{"compound": "monoclinic Pb3(PO4)2 (lead orthophosphate)", "space_group": "C2/c, No. 15", "method": "r2SCANh", "energy to release solid PbO [eV per formula unit of PbO]": 0.85}